Simulation summary

Within r²SCAN+rVV10, monoclinic MgBi (C2/m) is found to have a wavelength at the reflectance minimum of 470 nm and a dip reflectance of 45 %.
monoclinic PtSnP (P21/c) was studied in r²SCAN, where its wavelength at the reflectance minimum equals 720 nm and its dip reflectance equals 47 %.
Within r²SCAN, Sc2SeS (R3m) is found to have a wavelength at the reflectance minimum of 430 nm and a dip reflectance of 18 %.
tetragonal Cr2MnRu (P4mm) was studied in r²SCAN, where its wavelength at the reflectance minimum equals 650 nm and its dip reflectance equals 53 %.
Within r²SCAN, tetragonal MgTa4Rh5 (P4/mmm) is found to have a wavelength at the reflectance minimum of 690 nm and a dip reflectance of 54 %.
Within r²SCAN, tetragonal FeCu2 (I4/mmm) is found to have a wavelength at the reflectance minimum of 460 nm and a dip reflectance of 46 %.
tetragonal ScMgCu2 (P4/mmm) was studied in r²SCAN, where its wavelength at the reflectance minimum equals 420 nm and its dip reflectance equals 39 %.
rhombohedral Mg2Ni3Ga2 (R-3m) was studied in r²SCAN, where its wavelength at the reflectance minimum equals 460 nm and its dip reflectance equals 37 %.
hexagonal ZrRuC (P-62m) was studied in r²SCAN, where its wavelength at the reflectance minimum equals 740 nm and its dip reflectance equals 46 %.
Within r²SCAN, tetragonal CrNiPt2 (P4/mmm) is found to have a wavelength at the reflectance minimum of 630 nm and a dip reflectance of 54 %.
Within r²SCAN, tetragonal Co8In (I4/mmm) is found to have a wavelength at the reflectance minimum of 430 nm and a dip reflectance of 53 %.
Within r²SCAN+rVV10, rhombohedral AgSn2Te4 (R-3m) is found to have a wavelength at the reflectance minimum of 520 nm and a dip reflectance of 38 %.
rhombohedral BaCu2Zn (R3m) was studied in r²SCAN, where its wavelength at the reflectance minimum equals 740 nm and its dip reflectance equals 62 %.
Within r²SCAN, Cu3Au-type Mg3In is found to have a wavelength at the reflectance minimum of 530 nm and a dip reflectance of 79 %.
La2Pt2Sn (P4/mbm) was studied in r²SCAN, where its wavelength at the reflectance minimum equals 610 nm and its dip reflectance equals 42 %.
Ru2GaGe (P4/mmm) was studied in r²SCAN, where its wavelength at the reflectance minimum equals 710 nm and its dip reflectance equals 26 %.
CaMnCoP2 (I-4m2) was studied in r²SCAN, where its wavelength at the reflectance minimum equals 480 nm and its dip reflectance equals 34 %.
tetragonal Fe7Ir (P4/mmm) was studied in r²SCAN, where its wavelength at the reflectance minimum equals 420 nm and its dip reflectance equals 49 %.
HfRuSi2 (Immm) was studied in r²SCAN, where its wavelength at the reflectance minimum equals 450 nm and its dip reflectance equals 40 %.
6H-BaRuO3 (P63/mmc) was studied in r²SCAN, where its wavelength at the reflectance minimum equals 670 nm and its dip reflectance equals 9 %.
tetragonal AuSn3P2 (I4/mmm) was studied in r²SCAN, where its wavelength at the reflectance minimum equals 520 nm and its dip reflectance equals 69 %.
monoclinic Ca5Au2Sb5 (C2/m) was studied in r²SCAN+rVV10, where its wavelength at the reflectance minimum equals 630 nm and its dip reflectance equals 40 %.
Within r²SCAN, orthorhombic Sc2Zn4Al3 (Cmce) is found to have a wavelength at the reflectance minimum of 400 nm and a dip reflectance of 53 %.
HfPd2Cu (Pmmn) was studied in r²SCAN, where its wavelength at the reflectance minimum equals 740 nm and its dip reflectance equals 45 %.
Within r²SCAN, cubic MnNiCuZn (F-43m) is found to have a wavelength at the reflectance minimum of 420 nm and a dip reflectance of 43 %.
hexagonal Sr2IrAl3 (P63/mmc) was studied in r²SCAN, where its wavelength at the reflectance minimum equals 620 nm and its dip reflectance equals 45 %.
tetragonal Ir3InGa2 (P4/mmm) was studied in r²SCAN, where its wavelength at the reflectance minimum equals 430 nm and its dip reflectance equals 39 %.
Within r²SCAN, Ca2IrPtZn (Imm2) is found to have a wavelength at the reflectance minimum of 420 nm and a dip reflectance of 40 %.
V6GaSn (Pm-3) was studied in r²SCAN, where its wavelength at the reflectance minimum equals 660 nm and its dip reflectance equals 54 %.
tetragonal Ti3WC4 (I4/mmm) was studied in r²SCAN, where its wavelength at the reflectance minimum equals 630 nm and its dip reflectance equals 36 %.
Within r²SCAN, rhombohedral B6C (R-3m) is found to have a wavelength at the reflectance minimum of 650 nm and a dip reflectance of 30 %.
Within r²SCAN, tetragonal CaPt2Zn4 (P42/mnm) is found to have a wavelength at the reflectance minimum of 420 nm and a dip reflectance of 46 %.